Crystal	Symmetry	Method	Result
cubic La2BaO4	Fd-3m, no. 227	r2SCAN meta-GGA	dimensionless Fröhlich coupling strength for electrons 2.43; electron polaron stabilization energy 144 meV; e⁻ polaron eff. mass 0.86 mₑ; dimensionless Fröhlich hole–phonon coupling constant 4.00; stabilisation energy of the hole polaron 242 meV; m* (hole polaron) 3.7 mₑ
orthorhombic Ru2NiNb3	Cmmm, no. 65	r2SCAN meta-GGA	E_form -0.21 eV per atom